First-principles data

- Fe<sub>2</sub>ZrGa [Pmma, #51]: r²SCAN (remark: metallic, and in good metals electrons carry most of the heat) K/μ 2.14, longitudinal elastic wave velocity (v<sub>l</sub>) 5.28 km s⁻¹, transverse wave speed c<sub>T</sub> 2.84 km s⁻¹, Debye sound velocity v<sub>D</sub> 3.17 km s⁻¹, Θ<sub>D</sub> 380 K, κ<sub>min</sub> 0.99 W m-1 K-1
- SmMn<sub>2</sub>Si<sub>2</sub> [I4/mmm, #139]: r²SCAN (remark: metallic, and in good metals electrons carry most of the heat) K/μ 1.35, longitudinal elastic wave velocity (v<sub>l</sub>) 5.54 km s⁻¹, transverse wave speed c<sub>T</sub> 3.38 km s⁻¹, Debye sound velocity v<sub>D</sub> 3.74 km s⁻¹, Θ<sub>D</sub> 430 K, κ<sub>min</sub> 1.0 W m-1 K-1
- La<sub>6</sub>AlSb<sub>2</sub> [P-62m, #189]: r2SCAN+rVV10 (remark: metallic, and in good metals electrons carry most of the heat) K/μ 1.92, longitudinal elastic wave velocity (v<sub>l</sub>) 3.63 km s⁻¹, transverse wave speed c<sub>T</sub> 2.01 km s⁻¹, Debye sound velocity v<sub>D</sub> 2.24 km s⁻¹, Θ<sub>D</sub> 207 K, κ<sub>min</sub> 0.41 W m-1 K-1
- CuMg<sub>2</sub>O<sub>3</sub> [C2/m, #12]: r²SCAN K/μ 1.56, longitudinal elastic wave velocity (v<sub>l</sub>) 7.81 km s⁻¹, transverse wave speed c<sub>T</sub> 4.59 km s⁻¹, Debye sound velocity v<sub>D</sub> 5.08 km s⁻¹, Θ<sub>D</sub> 716 K, κ<sub>min</sub> 2.1 W m-1 K-1
- SrV<sub>2</sub>F<sub>6</sub> [P-31m, #162]: r2SCAN+U K/μ 3.43, longitudinal elastic wave velocity (v<sub>l</sub>) 5.12 km s⁻¹, transverse wave speed c<sub>T</sub> 2.35 km s⁻¹, Debye sound velocity v<sub>D</sub> 2.64 km s⁻¹, Θ<sub>D</sub> 320 K, κ<sub>min</sub> 0.91 W m-1 K-1
- BaRh<sub>2</sub>GaP [I4mm, #107]: r²SCAN (remark: metallic, and in good metals electrons carry most of the heat) K/μ 1.63, longitudinal elastic wave velocity (v<sub>l</sub>) 4.33 km s⁻¹, transverse wave speed c<sub>T</sub> 2.52 km s⁻¹, Debye sound velocity v<sub>D</sub> 2.79 km s⁻¹, Θ<sub>D</sub> 303 K, κ<sub>min</sub> 0.69 W m-1 K-1
- Y5Si3H [P63/mcm]: r²SCAN (remark: metallic, and in good metals electrons carry most of the heat) K/μ 1.33, longitudinal elastic wave velocity (v<sub>l</sub>) 5.99 km s⁻¹, transverse wave speed c<sub>T</sub> 3.67 km s⁻¹, Debye sound velocity v<sub>D</sub> 4.06 km s⁻¹, Θ<sub>D</sub> 433 K, κ<sub>min</sub> 0.96 W m-1 K-1
- SnAs<sub>3</sub>Te<sub>6</sub> [P2<sub>1</sub>/m, #11]: r2SCAN+rVV10 (remark: metallic, and in good metals electrons carry most of the heat) K/μ 2.02, longitudinal elastic wave velocity (v<sub>l</sub>) 2.59 km s⁻¹, transverse wave speed c<sub>T</sub> 1.41 km s⁻¹, Debye sound velocity v<sub>D</sub> 1.58 km s⁻¹, Θ<sub>D</sub> 150 K, κ<sub>min</sub> 0.31 W m-1 K-1